1. LaAu₂ZnAl (F222, no. 22): r2SCAN near-Fermi-level density of states (DOS, window half-width ≈ 0.4 eV) 0.596 states/eV per atom, G_VRH 16.50 GPa, E_Hill 46.88 GPa, Poisson's ratio (Voigt–Reuss–Hill average) 0.420, longitudinal acoustic velocity (polycrystalline average) 3.483 km s⁻¹, transverse sound velocity v_t of the polycrystalline aggregate 1.292 km s⁻¹
2. W₃InO₉ (P6mm, no. 183): PBEsol near-Fermi-level density of states (DOS, window half-width ≈ 0.4 eV) 0.184 states/eV per atom
3. Hf₂Nb₃MoN₆ (Amm2, no. 38): TM near-Fermi-level density of states (DOS, window half-width ≈ 0.4 eV) 0.342 states/eV per atom
4. HfV₂Ta₆C₆ (Immm, no. 71), -2.4% biaxial strain in the (010) plane: r2SCAN (remark: doubtful: the average over energy may be far from the value at the Fermi level itself, and can even change the other way) near-Fermi-level density of states (DOS, window half-width ≈ 0.4 eV) 0.428 states/eV per atom